At the r2SCAN+rVV10 level, C10H11BrClNO3 [No. 4] shows an electron density-of-states effective mass of 10 m_0, a Nc at 300 K of 8.1e+20 cm⁻³, a splitting between the lowest and second-lowest conduction bands of 0.00 eV, a hole mass of 13 m_0, a hole DOS effective mass of 14 m_0 and a valence band effective density of states Nv at 300 K of 1.3e+21 cm⁻³.